Simulation summary

DFT (PBEsol) predicts that ordered Ga0.8Al0.2P (I-4m2) has a unit cell volume (20 atoms) of 403.2 Å³.
r2SCAN meta-GGA predicts that Hf2Si (I4/mcm) has a unit-cell volume (12 atoms) of 222.4 Å³.